First-principles data

- Al2CuCo (space group Imm2): PBEsol cell volume 97.18 Å³, number of atoms in the cell 8, volume per atom 12.15 Å³
- boron nitride (BN) (space group P-6m2): r²SCAN+rVV10 cell volume (Z = 2) 34.97 Å³, volume per atom 8.742 Å³
- MgHg2O3 (space group Cmc21): rMS-RPBEl cell volume (24 atoms) 386.5 Å³
- Mg3LiCu2 (space group P4/mmm): PBEsol cell volume 98.40 Å³, number of formula units Z 1
- InTl2Sc3Te6 (space group C2/m): HISS cell volume (24 atoms) 756.9 Å³, volume per atom 31.54 Å³
- Ba4SiGeTe8 (space group Pm): PET-OMat-S (machine-learned potential) cell volume 550.1 Å³, number of atoms in the cell 14
- MnV2 (space group I4/mmm): r2SCAN cell volume 72.77 Å³, number of atoms in the cell 6
- CrCsBr2Cl (space group P4/mmm): r²SCAN+rVV10 cell volume 140.2 Å³, number of formula units Z 1
- Ni2B (space group I4/mcm): HSE06 cell volume 102.0 Å³, number of atoms in the cell 12, volume per atom 8.500 Å³
- VCrO3F (space group Amm2): r²SCAN+U cell volume (12 atoms) 123.7 Å³, volume per atom 10.31 Å³
- baddeleyite-type hafnium(IV) oxide: r²SCAN+rVV10 cell volume 137.0 Å³, number of formula units Z 4
- CoBC4N4 (space group C2/c): r2SCAN cell volume (40 atoms) 518.0 Å³
- Mg5TiZr4 (space group P4/mmm): r2SCAN cell volume 212.0 Å³, number of atoms in the cell 10
- AlCoPtZr (space group F-43m): r2SCAN (remark: not the ground state) cell volume 250.5 Å³, number of formula units Z 4
- D022 niobium trialuminide (space group I4/mmm): r2SCAN cell volume 125.7 Å³, number of atoms in the cell 8
- CoFe5Ge2 (space group Pn-3m): r2SCAN cell volume 188.5 Å³, number of atoms in the cell 16